{"compound": "K2CdFCl3", "space_group": "Immm, no. 71", "method": "HSE06", "cell volume V (Z = 2) [Å³]": 371.6}
{"compound": "SnV2O6", "space_group": "C2/c", "method": "HISS+SOC", "cell volume V [Å³]": 404.1, "number of formula units Z": 4}
{"compound": "In5Al3N8", "space_group": "P3m1", "method": "PBE", "cell volume V [Å³]": 223.4, "number of atoms in the cell": 16}
{"compound": "PbMgSiO4", "space_group": "Cc, no. 9", "method": "PBE", "cell volume V [Å³]": 422.5, "number of formula units Z": 4}
{"compound": "CsNaGeAs2", "space_group": "Ima2, no. 46", "method": "PET-OMat-S (machine-learned potential)", "cell volume V (20 atoms) [Å³]": 716.2}
{"compound": "chalcopyrite CuGaSe2", "method": "MACE-MPA-0 (machine-learned potential)", "cell volume V (16 atoms) [Å³]": 363.2, "volume per atom [Å³]": 22.70}
{"compound": "Tl2Au4S3", "space_group": "Pmmn, no. 59", "method": "r2SCAN", "cell volume V [Å³]": 443.0, "number of atoms in the cell": 18, "volume per atom [Å³]": 24.61}
{"compound": "Tm3MnRu", "space_group": "P6_3/m, no. 176", "method": "PBE", "cell volume V [Å³]": 242.5, "number of atoms in the cell": 10, "volume per atom [Å³]": 24.25}